Calculated properties

DFT-PBEsol predicts that CsCl-type FeSi has a unit cell volume (2 atoms) of 20.38 Å³.

r²SCAN+rVV10 gives LaMg3InAs4 (P3m1) a unit cell volume of 1774 Å³, a number of formula units Z of 8 and a volume per atom of 24.64 Å³.

PET-MAD-S 1.6 (machine-learned potential) predicts that CrB-type SrSi (Cmcm) has a unit cell volume of 222.0 Å³ and a number of formula units Z of 4.

r²SCAN+rVV10 predicts that alpha-SnO (P4/nmm) has a unit cell volume (Z = 2) of 68.64 Å³ and a volume per atom of 17.16 Å³.

HSE12s gives Hf2BTe (R-3m) a unit cell volume (hexagonal axes, Z = 3) of 226.4 Å³.

DFT-PBEsol gives WC-type MoN (P-6m2) a unit cell volume (Z = 1) of 19.82 Å³.

DFT-HSE06 predicts that Co2UO6 (P-31m) has a unit cell volume of 91.62 Å³ and a number of atoms in the cell of 9.

DFT-r2SCAN gives LiCuP2N4 (C2221) a unit cell volume (Z = 4) of 309.1 Å³.

DFT-r2SCAN gives K4AuO4 (I4/m) a unit cell volume of 330.7 Å³ and a number of atoms in the cell of 18.

DFT-r2SCAN gives BiNbO4 (P-4m2) a unit cell volume (6 atoms) of 74.80 Å³.

r²SCAN+rVV10 gives Rb2PdI3F (Amm2) a unit cell volume (14 atoms) of 482.4 Å³.

GFN1-xTB (tight binding) predicts that V3MoC4 (P4/mmm) has a unit cell volume of 71.93 Å³ and a number of atoms in the cell of 8.